Computed values

1. YScO4 (#8), at 9 GPa: HSE06+BSE binding energy of the lowest Q = 0 exciton 1.025 eV, E_opt (first bright exciton) 4.580 eV, 589 nm refractive index with excitonic contributions included 2.126
2. PdSi2P3 (#44): r2SCAN magnetic moment per atom 0.0 μ_B/atom
3. C13H13NOSe (#2): HSE06 theoretical energy band gap 3.2 eV
4. CaY2In (#123): r2SCAN Ca 3d projected DOS at the Fermi level (states/eV per Ca atom) 0.23, Y 4d projected DOS at the Fermi level (states/eV per Y atom) 0.81, In 5s projected DOS at the Fermi level (states/eV per In atom) 0.004, In 5p projected DOS at the Fermi level (states/eV per In atom) 0.21
5. Ta5Mn4Pd (#123): r2SCAN ⟨ε2^inter⟩ (800–2500 nm) 41
6. ThNCl (thorium nitride chloride) (#129), at 300 K: r2SCAN wavenumber below which modes carry 50% of the heat in a polycrystal with 100 nm grains 122 cm-1, wavenumber below which modes carry 90% of the heat in a polycrystal with 100 nm grains 446 cm-1
7. AlN (aluminum nitride) (#225), point defect H(i): HSE06 (-/+) thermodynamic transition level above the valence band edge 4.08 eV, (-/+) thermodynamic transition level below the conduction band edge 1.97 eV
8. Sr3Pt3Ga8 (#71): r2SCAN N(EF) with SOC 0.24 per eV per atom
9. WNiGa (Cmmm), on the lattice of WNiAl: r2SCAN theoretical energy band gap 0.0 eV
10. Mg15Co (#187), point defect Zn(Mg) (site 5 of 5), 1 in 45: LDA (remark: doubtful: it includes the strain energy of another functional's geometry) energy of substitution 0.1 eV
11. Al2BiPTe4 (#10): LDA formation energy from the elements 0.0 eV atom⁻¹
12. CoAsTe (#61): r2SCAN magnitude of the As quadrupole coupling constant 154 MHz, As NQR frequency ν_NQR (highest line) 77.3 MHz, principal EFG component Vzz at the Te site 17.3 ×10²¹ V/m², (Vxx − Vyy)/Vzz at the Te site 0.45
13. ZrTi2Pt4Sb4 (#121), free carriers (electrons): r2SCAN + spin-orbit coupling (remark: The undoped crystal's own electrons and holes change the coefficient by 10 μV/K or more up to 10¹⁹ per cm³ at 900 K, and the second set's often at heavier doping and lower temperature too. Those values hang on the gap, and on giving electrons and holes the same relaxation time. HSE06 gives these bands a gap of 1.40 eV) S (300 K, doping 1e+18 cm⁻³) -516 μV/K, S (300 K, doping 1e+19 cm⁻³) -321 μV/K, S (300 K, doping 1e+20 cm⁻³) -153 μV/K, S (300 K, doping 1e+21 cm⁻³) -63 μV/K
14. Ag14AuZn (#38): r2SCAN dNN(Ag–Ag) 2.85 Å, nearest-neighbour bond length d(Ag–Zn) 2.87 Å, nearest-neighbour bond length d(Au–Zn) 2.88 Å
15. thenardite-type silver(I) sulfate: HSE06 electronic contribution to the dielectric constant 3.11, optical index n 1.76, optical anisotropy Δn 0.021, below-bandgap Fresnel reflectance 0.077, electronic polarizability αe 9.45 Å³ per formula unit [observed: refractive index = 1.758]
16. SrCaY4S8 (#160): r2SCAN+rVV10 effective mass of conduction electrons within the a–b plane 0.62 m_e, electron effective mass me* along the c direction 0.65 m_e
17. BiMgO2F (#99): r2SCAN (remark: signs depend on the cell's orientation) piezoelectric coefficient d15 50.8 pC/N, piezoelectric coefficient d31 -3.6 pC/N, piezoelectric coefficient d33 25.6 pC/N
18. NaLuBeSe3 (#63): r2SCAN shifted to the HSE06 gap direct optical absorption onset E_onset at 1 μm⁻¹ 3.12 eV, theoretical absorption onset relative to the band gap 0.15 eV, direct optical absorption onset E_onset at 10 μm⁻¹ 3.68 eV, direct optical absorption coefficient α at λ = 589 nm 0.00 per μm, theoretical maximum power conversion efficiency of a 0.5 μm thick solar cell from direct absorption 3.2 %
19. Ba6Co6O16F (Cm): r2SCAN+U hole eff. mass (b direction) 13 m_e, hole effective mass along the a axis 37 m_e
20. BaLaCuS3 (Pnma): r2SCAN formation energy from the elements -2.0 eV atom⁻¹
21. La2Cu2GeSi (#187): r2SCAN occupation n_5d per La atom 2.0, occupied La 5d band center relative to the Fermi level -2.51 eV, occupation n_4f per La atom 0.2, occupied La 4f band center relative to the Fermi level -1.71 eV, occupation n_3d per Cu atom 9.7, occupied Cu 3d band center relative to the Fermi level -3.33 eV
22. ScZr5N4 (#12): r2SCAN mean Bader atomic volume of scandium 9.0 Å³, mean Bader atomic volume of zirconium 16.8 Å³, mean Bader atomic volume of nitrogen 13.0 Å³
23. K4TiO4 (P-1): r2SCAN formation energy from the elements -2.3 eV atom⁻¹
24. La2SnBr8 (C2/m): r2SCAN+rVV10 average Bader charge of La 2.01 e, average Bader charge of Sn 1.20 e, average Bader charge of Br -0.65 e
25. Au3Ag3Al2 (#189): EAM (force field) frequency of the lowest Γ-point optical mode (negative values denote imaginary frequencies) 29.96 cm-1
26. SrLaIn6 (#25): r2SCAN mean Bader atomic volume of strontium 20.8 Å³, mean Bader atomic volume of lanthanum 26.1 Å³, mean Bader atomic volume of indium 29.7 Å³
27. La2Zr2O5Se2 (#139), p-type transport: r2SCAN + spin-orbit coupling S (600 K, doping 1e+18 cm⁻³) 543 μV/K, S (600 K, doping 1e+19 cm⁻³) 345 μV/K, S (600 K, doping 1e+20 cm⁻³) 158 μV/K, S (600 K, doping 1e+21 cm⁻³) 66 μV/K
28. Pd2PtZn2 (#65): r2SCAN occupation n_4d per Pd atom 9.5, occupied Pd 4d band center relative to the Fermi level -2.50 eV, occupation n_5d per Pt atom 9.3, occupied Pt 5d band center relative to the Fermi level -3.41 eV, occupation n_3d per Zn atom 10, occupied Zn 3d band center relative to the Fermi level -7.25 eV
29. VOF3 (vanadyl trifluoride) (#36): HSE06 theoretical band gap of the monolayer 4.70 eV
30. Zr8Si (#139): r2SCAN formation energy from the elements -0.1 eV atom⁻¹
31. La4SBr5 (#12): r2SCAN+rVV10 cell volume per atom 31 A^3/atom
32. TiGeO4 (C2/m): SCAN theoretical min. direct gap 3.457 eV